formula & symmetry & case & measured & theory & remark & result \\
\hline
amorphous Si90O10 at 2.385 g/cm³ & - & - & - & r2SCAN+rVV10 & a learned potential made the glass & S_vib at T = 300 K 2.41 k_B per atom; zero-point vibrational energy 64.1 meV per atom \\
La2PdAu3Ge4 & P-4m2, no. 115 & - & - & r2SCAN meta-GGA & - & E_above_hull 18 meV per atom; cohesive energy per atom 4.47 eV atom⁻¹; DOS at the Fermi level 0.44 per eV per atom; bare linear specific-heat coefficient γb 10.3 mJ/(mol K²); density ρ 10.16 g/cc; ΔHf (incl. SOC) -0.719 eV atom⁻¹ \\
Y2N & R-3m, no. 166 & - & - & a learned potential, harmonic, at constant volume, without any electrons' part, on a structure that the potential relaxed and DFT didn't & - & lattice specific heat Cv at 298 K (harmonic phonons, ML potential) 66.3 J/(mol K) \\
LiN3 & C2/m, no. 12 & - & standard entropy = 71.76 J/(mol K) (298 K) & r2SCAN meta-GGA & - & phonon entropy at 50 K 3.6 J/(mol K); phonon entropy at 100 K 18.0 J/(mol K); phonon entropy at 200 K 49.6 J/(mol K); phonon entropy at 298 K 74.8 J/(mol K); phonon entropy at 600 K 128.0 J/(mol K); phonon entropy at 1000 K 172.4 J/(mol K) \\
Hf3Ni2Zn9 & Immm, no. 71 & - & - & r2SCAN meta-GGA & - & E_above_hull 27 meV per atom; cohesive energy per atom 3.24 eV atom⁻¹; DOS at the Fermi level 0.40 per eV per atom; bare linear specific-heat coefficient γb 13.2 mJ/(mol K²); density ρ 9.87 g/cc; ΔHf (incl. SOC) -0.261 eV atom⁻¹ \\
Mg4FeO5 & P-1 & - & - & r2SCAN+U & - & heat capacity Cv at 50 K 7 J/(mol K); heat capacity Cv at 100 K 49 J/(mol K); heat capacity Cv at 200 K 142 J/(mol K); heat capacity Cv at 298 K 189 J/(mol K); heat capacity Cv at 600 K 232 J/(mol K); heat capacity Cv at 1000 K 243 J/(mol K) \\
amorphous Sn17.4In6.7W6Zn3.4O66.4 & - & - & - & r2SCAN+rVV10 & a learned potential made the glass & S_vib at T = 300 K 2.53 k_B per atom; zero-point vibrational energy 68.2 meV per atom \\
Pd3Au2Sb & Cmmm, no. 65 & - & - & r2SCAN meta-GGA & - & E_above_hull 73 meV per atom; cohesive energy per atom 3.84 eV atom⁻¹; DOS at the Fermi level 0.50 per eV per atom; bare linear specific-heat coefficient γb 7.08 mJ/(mol K²); density ρ 13.7 g/cc; ΔHf (incl. SOC) -0.220 eV atom⁻¹ \\
TaNi5Cu2 & I4/mmm, no. 139 & - & - & r2SCAN, harmonic, at constant volume & - & constant-volume heat capacity at 298 K (r2SCAN, harmonic approximation) 185.6 J/(mol K) \\
MnFeP2 & P21/m, no. 11 & - & - & r2SCAN meta-GGA & - & E_above_hull 18 meV per atom; cohesive energy per atom 4.15 eV atom⁻¹; DOS at the Fermi level 0.30 per eV per atom; bare linear specific-heat coefficient γb 2.84 mJ/(mol K²); density ρ 6.06 g/cc \\
MnInAl2 & P4/nmm, no. 129 & - & - & PET-OMat, harmonic, on a structure that the potential relaxed and DFT didn't & - & edge ratio ν_high/ν_low of the lowest-lying vibrational band gap predicted by an ML potential (1 for a gapless spectrum) 1; EZP (ML potential) 36.5 meV per atom; vibrational entropy at 298 K from a machine-learning potential 132.8 J/(mol K) \\
ErPt & P63/mmc, no. 194 & - & - & r2SCAN, harmonic, at constant volume & - & constant-volume heat capacity at 298 K (r2SCAN, harmonic approximation) 48.8 J/(mol K) \\
amorphous In27.7Mg12.2Ge2.1O58 & - & - & - & r2SCAN+rVV10 & a learned potential made the glass & S_vib at T = 300 K 2.50 k_B per atom; zero-point vibrational energy 63.6 meV per atom \\
CaIn2S4 & Cccm, no. 66 & - & - & r2SCAN meta-GGA & - & heat capacity Cv at 50 K 51.8 J/(mol K); heat capacity Cv at 100 K 102.9 J/(mol K); heat capacity Cv at 200 K 147.0 J/(mol K); heat capacity Cv at 298 K 161.0 J/(mol K); heat capacity Cv at 600 K 170.8 J/(mol K); heat capacity Cv at 1000 K 173.6 J/(mol K) \\
MnGeS3 & P21/c & - & - & r2SCAN+rVV10 & - & phonon entropy at 50 K 18.0 J/(mol K); phonon entropy at 100 K 50.0 J/(mol K); phonon entropy at 200 K 107.5 J/(mol K); phonon entropy at 298 K 149.5 J/(mol K); phonon entropy at 600 K 231.5 J/(mol K); phonon entropy at 1000 K 294.0 J/(mol K) \\
Ga & Cmcm, no. 63 & - & Ga (Cmce): standard entropy = 41 J/(mol K) (298 K) & r2SCAN meta-GGA & - & phonon entropy at 50 K 9.6 J/(mol K); phonon entropy at 100 K 21.5 J/(mol K); phonon entropy at 200 K 37.0 J/(mol K); phonon entropy at 298 K 46.6 J/(mol K); phonon entropy at 600 K 63.8 J/(mol K); phonon entropy at 1000 K 76.5 J/(mol K) \\
MgHfGa2 & P4/mmm, no. 123 & - & - & GGA-PBEsol & - & entropy at 298.15 K 135.12 J/(mol K) \\
Sc6Si2Bi & Immm, no. 71 & - & - & r2SCAN meta-GGA & - & E_above_hull 85 meV per atom; cohesive energy per atom 4.59 eV atom⁻¹; DOS at the Fermi level 0.67 per eV per atom; bare linear specific-heat coefficient γb 14.31 mJ/(mol K²); density ρ 4.57 g/cc; ΔHf (incl. SOC) -0.603 eV atom⁻¹ \\
ordered CoGa0.2Al0.8 & P4/mmm, no. 123 & - & - & r2SCAN meta-GGA & - & E_above_hull 0.0 meV per atom; cohesive energy per atom 4.55 eV atom⁻¹; DOS at the Fermi level 0.20 per eV per atom; bare linear specific-heat coefficient γb 0.94 mJ/(mol K²); density ρ 6.85 g/cc \\
ScAl2CON & R-3m, no. 166 & - & - & r2SCAN meta-GGA & - & heat capacity Cv at 50 K 5.4 J/(mol K); heat capacity Cv at 100 K 25.2 J/(mol K); heat capacity Cv at 200 K 70.8 J/(mol K); heat capacity Cv at 298 K 100.8 J/(mol K); heat capacity Cv at 600 K 133.8 J/(mol K); heat capacity Cv at 1000 K 143.4 J/(mol K) \\
CoPd2Cu & P4/mmm, no. 123 & - & - & r2SCAN meta-GGA & - & E_above_hull 44 meV per atom; cohesive energy per atom 4.23 eV atom⁻¹; DOS at the Fermi level 0.79 per eV per atom; bare linear specific-heat coefficient γb 7.48 mJ/(mol K²); density ρ 10.54 g/cc \\
InP3O9 & Cc, no. 9 & - & - & r2SCAN meta-GGA & - & phonon entropy at 50 K 17 J/(mol K); phonon entropy at 100 K 57 J/(mol K); phonon entropy at 200 K 139 J/(mol K); phonon entropy at 298 K 211 J/(mol K); phonon entropy at 600 K 380 J/(mol K); phonon entropy at 1000 K 526 J/(mol K) \\
Sc12Ni6Sb & Im-3, no. 204 & - & - & r2SCAN meta-GGA & - & E_above_hull 10 meV per atom; cohesive energy per atom 4.59 eV atom⁻¹; DOS at the Fermi level 1.01 per eV per atom; bare linear specific-heat coefficient γb 45.2 mJ/(mol K²); density ρ 4.59 g/cc; ΔHf (incl. SOC) -0.446 eV atom⁻¹ \\
La2EuB2N4 & Immm, no. 71 & - & - & r2SCAN meta-GGA & - & E_above_hull 19 meV per atom; cohesive energy per atom 6.04 eV atom⁻¹; DOS at the Fermi level 0.66 per eV per atom; bare linear specific-heat coefficient γb 13.86 mJ/(mol K²); density ρ 6.65 g/cc \\
Cr2Co2C & C2/m, no. 12 & - & - & PBEsol+DMFT & - & Sommerfeld coefficient γ 27.505 mJ/(mol K²) \\
Mg2AsN3 & Cmc21 & - & - & r2SCAN, harmonic, at constant volume & - & constant-volume heat capacity at 298 K (r2SCAN, harmonic approximation) 102.6 J/(mol K) \\
PtPdIn & C2/m, no. 12 & - & - & PBEsol+DMFT & - & Sommerfeld coefficient γ 2.214 mJ/(mol K²) \\
Y6Ru2Cu & Immm, no. 71 & - & - & r2SCAN meta-GGA & - & E_above_hull 72 meV per atom; cohesive energy per atom 4.81 eV atom⁻¹; DOS at the Fermi level 0.82 per eV per atom; bare linear specific-heat coefficient γb 17.46 mJ/(mol K²); density ρ 5.90 g/cc \\
IrRh2In4 & - & (10-11)-oriented film, approximately 8 Å thick, indexed in the unit cell of the ordered structure & - & PBEsol+DMFT & - & Sommerfeld coefficient γ 10.017 mJ/(mol K²) \\
AgP2O6 & Cmcm & - & - & r2SCAN meta-GGA & - & heat capacity Cv at 50 K 26.1 J/(mol K); heat capacity Cv at 100 K 61.2 J/(mol K); heat capacity Cv at 200 K 113.4 J/(mol K); heat capacity Cv at 298 K 144.9 J/(mol K); heat capacity Cv at 600 K 192.6 J/(mol K); heat capacity Cv at 1000 K 211.5 J/(mol K) \\
SrMg6Au4 & P-6m2, no. 187 & - & - & r2SCAN meta-GGA & - & E_above_hull 5 meV per atom; cohesive energy per atom 2.92 eV atom⁻¹; DOS at the Fermi level 0.46 per eV per atom; bare linear specific-heat coefficient γb 12.0 mJ/(mol K²); density ρ 7.32 g/cc; ΔHf (incl. SOC) -0.596 eV atom⁻¹ \\
Co2AsTe2 & P63/mmc & sheet, 2 layers & - & PBEsol+DMFT & - & Sommerfeld coefficient γ 7.225 mJ/(mol K²) \\